Calculated properties

According to r2SCAN, WFePd4 [P4/mmm] has a DOS at the Fermi level of 0.59 per eV per atom. According to r2SCAN, Pd2Zn [P2/m] has a DOS at the Fermi level of 0.36 per eV per atom.